DFT results

compound, space group, functional, remark, result
Ag2LiCs3Te3, "Amm2, orthorhombic", r2SCAN+rVV10, -, total spin moment 0.00 μB per formula unit
V3CrPb4O13, "R3m, rhombohedral", PBE+U, another spin order may be lower, total spin moment per formula unit 3.00 μB
Ge7TaTe16, I-4, r2SCAN+rVV10, -, total magnetic moment per formula unit 0.00 Bohr magnetons
LiSc3As2TeS, P21/m, r²SCAN, -, total magnetic moment 0.00 μB/formula unit